At the r2SCAN level, GdAlH₆ [#166] shows a net moment of 0.00 μB per atom.
According to r²SCAN+rVV10, K₂MnGeSe₄ [#121] has a mean electron mass of 0.72 electron masses.
At the r2SCAN level, CrRu₂Zn [#123] shows a field gradient's asymmetry (Zn) of 0.00, a quadrupole coupling size (Zn) of 1.81 MHz and a highest NQR line (Zn) of 0.543 MHz.
At the PBEsol level, the (311) surface of Mo6B5 [Amm2] shows a surface energy of 3.11 J/m².
At the r²SCAN+rVV10 level, arsenic dioxide [#62] shows a rms displacement along one axis at 298 K (As) of 0.094 Å and a rms displacement along one axis at 298 K (O) of 0.116 Å.
At the DD-RSH-CAM with spin-orbit coupling level, rubidium hexafluorogermanate [#123] shows a calculated band gap of 7.28 eV.
According to r²SCAN+U, Ac2NiOsO8 [P-1] has an energy above hull of 77 meV/atom, a density of 8.23 g/cm³ and a formation energy with spin-orbit coupling of -2.219 eV/atom.
According to PET-OMAD-S (machine-learned potential), Ta2NbW2Al4 [C2/m] has a lowest optical phonon at the zone centre (negative if imaginary) of 93.55 cm⁻¹.